With DFT-r2SCAN, we obtain for Sc3FeAl3Sn2 in P-62m a density of states at the Fermi energy of 0.11 per eV per atom.

Calculations on Sc6BiAs2Te3 in No. 12 with DFT-r2SCAN yield a density of states at the Fermi energy of 0.39 per eV per atom.

Calculations on ScPd6Bi in No. 123 with DFT-r2SCAN yield a density of states at the Fermi energy of 0.23 per eV per atom.

With DFT-r2SCAN, we obtain for Ca2Ru2Ga2C in C2/m a density of states at the Fermi energy of 0.58 per eV per atom.

With DFT-r2SCAN, we obtain for Ca2Ni4Ga3Sn in P-4m2 a density of states at the Fermi energy of 0.54 per eV per atom.

Calculations on La4ZnC in No. 15 with DFT-r2SCAN yield a density of states at the Fermi energy of 0.86 per eV per atom.

Calculations on AgMnI4 in No. 82 with r2SCAN+U+rVV10 yield a density of states at the Fermi energy of 0.68 per eV per atom.

Calculations on Rb3Pb2NpSe6 in No. 12 with r2SCAN+rVV10 yield a density of states at the Fermi energy of 0.31 per eV per atom.

With r2SCAN+rVV10, we obtain for BaSrNi3 in No. 156 a density of states at the Fermi energy of 0.66 per eV per atom.

With DFT-r2SCAN, we obtain for HfNi2ZnSb2 in I-42d a density of states at the Fermi energy of 0.035 per eV per atom.

With r2SCAN+rVV10, we obtain for K4AgPu3Se8 in R-3m a density of states at the Fermi energy of 0.67 per eV per atom.

Calculations on ScCu9Ga2 in No. 166 with DFT-r2SCAN yield a density of states at the Fermi energy of 0.46 per eV per atom.

With DFT-r2SCAN, we obtain for ZnMn4S8 in No. 216 a density of states at the Fermi energy of 0.33 per eV per atom.

With DFT-r2SCAN, we obtain for La(SeO3)2 in No. 15 a density of states at the Fermi energy of 0.16 per eV per atom.

With DFT-r2SCAN, we obtain for MgPdZn2 in No. 59 a density of states at the Fermi energy of 0.29 per eV per atom.

With DFT-r2SCAN, we obtain for Ca4ScIn5 in No. 123 a density of states at the Fermi energy of 0.44 per eV per atom.

Calculations on FeRh2 in No. 164 with DFT-r2SCAN yield a density of states at the Fermi energy of 1.11 per eV per atom.

Calculations on Ba2Ca2Sb2F in No. 139 with r2SCAN+rVV10 yield a density of states at the Fermi energy of 0.52 per eV per atom.

With DFT-r2SCAN, we obtain for Y8RhAu2 in No. 12 a density of states at the Fermi energy of 0.64 per eV per atom.

With DFT-r2SCAN, we obtain for MnPt5Si in No. 123 a density of states at the Fermi energy of 0.55 per eV per atom.

With DFT-r2SCAN, we obtain for LiIrSb in No. 129 a density of states at the Fermi energy of 0.46 per eV per atom.

Calculations on Sr2N2F in No. 15 with DFT-r2SCAN yield a density of states at the Fermi energy of 0.11 per eV per atom.

With DFT-r2SCAN, we obtain for Mg2Pd3Al9 in No. 15 a density of states at the Fermi energy of 0.21 per eV per atom.

Calculations on Ti4PdZn in No. 123 with DFT-r2SCAN yield a density of states at the Fermi energy of 0.70 per eV per atom.

With DFT-r2SCAN, we obtain for Zr3Ti2Au3 in No. 193 a density of states at the Fermi energy of 0.69 per eV per atom.

With DFT-r2SCAN, we obtain for TaW in Fd-3m a density of states at the Fermi energy of 0.73 per eV per atom.

With DFT-r2SCAN, we obtain for CaMg9Al3 in No. 12 a density of states at the Fermi energy of 0.40 per eV per atom.

Calculations on SrYIrO6 in No. 163 with DFT-r2SCAN yield a density of states at the Fermi energy of 0.50 per eV per atom.

With DFT-r2SCAN, we obtain for IrPtZnGa in F-43m a density of states at the Fermi energy of 0.45 per eV per atom.

Calculations on Y2PtAgAl4 in No. 38 with DFT-r2SCAN yield a density of states at the Fermi energy of 0.26 per eV per atom.

With DFT-r2SCAN, we obtain for Nb5Ga4 in P63/mcm a density of states at the Fermi energy of 0.37 per eV per atom.

Calculations on FeIrAl2 in No. 225 with DFT-r2SCAN yield a density of states at the Fermi energy of 0.57 per eV per atom.